Computed values

Task: estimate the r2SCAN-L result for BaIrZn3 in No. 107.
Answer: cell volume V 220.6 Å³ and number of formula units Z 2

Q: What does SCAN+rVV10 give for D019 Fe3Sn in P63/mmc?
A: The cell volume V (Z = 2) is 111.0 Å³.

Task: estimate the r2SCAN meta-GGA result for Lu3O4 in C2/c.
Answer: cell volume V (Z = 8) 816.5 Å³

Task: estimate the r2SCAN+rVV10 result for GeZr3O8 in I-42m.
Answer: cell volume V (24 atoms) 262.0 Å³ and volume per atom 10.92 Å³